Calculated properties

| Formula | Space group | Theory | Volume of the conventional unit cell (18 atoms) [Å³] | Volume per atom [Å³] |
|---|---|---|---|---|
| PtK₃H₅ | P4/mbm, No. 127 | r²SCAN | 309.2 | 17.18 |